DFT results

tetragonal Sn₅BiSb₄ in I4/mmm, tetragonal by r²SCAN+rVV10 → conventional cell volume 578.8 Å³, number of formula units Z 2
TlIn3SbBi3 in Amm2 by r2SCAN → volume of the unit cell (Z = 2) 496.4 Å³
cubic PbNbO₃ in Pm3̄m, cubic by MACE-MPA-0 (machine-learned potential) → unit cell volume 69.75 Å³, number of formula units Z 1
UCdO4 in Cmmm by LDA+SOC → cell volume V (12 atoms) 163.6 Å³
rhombohedral Hg₆TaTe₄F₉ in R3, rhombohedral by r2SCAN → volume of the unit cell (hexagonal axes) 1867 Å³, number of atoms in the cell 60, volume per atom 31.12 Å³
α-quartz SiO₂ in P3₂21, trigonal by SevenNet-0+D3(BJ) (machine-learned potential) → conventional cell volume 113.6 Å³, number of formula units Z 3
rock-salt HfN in Fm-3m by revTPSS → volume of the conventional unit cell 91.80 Å³, number of atoms in the cell 8
rhombohedral Hf₂PTe₂ in R3̄m, rhombohedral by HSE06+D3 → volume of the unit cell (hexagonal axes) 343.6 Å³, number of formula units Z 3